Q: What does OFR2 give for PtPd2ReO6 (space group Cmmm)?
A: The density of states N(E) averaged over approximately EF ± 0.2 eV is 0.603 states/eV per atom.

Task: estimate the r2SCAN result for Hf7CeO16 (space group P1).
Answer: computed E_gap 2.15 eV

Q: What does r2SCAN give for Au4AgSc (space group C2/m)?
A: The ε2 at 0.5 eV excluding the intraband (Drude) term is 55, the ε2 at 0.75 eV excluding the intraband (Drude) term is 41, the ε2 at 1 eV excluding the intraband (Drude) term is 26, the ε2 at 1.25 eV excluding the intraband (Drude) term is 27, the ε2 at 1.5 eV excluding the intraband (Drude) term is 18 and the ε2 at 2 eV excluding the intraband (Drude) term is 12.

Q: What does PBEsol give for Fe2RuIrSr2Ge4 (space group C222)?
A: The a-axis lattice constant is 5.811 Å, the b-axis length is 10.65 Å, the c lattice constant is 5.810 Å, the density is 8.040 g/cm3 and the mean NN distance is 2.560 Å.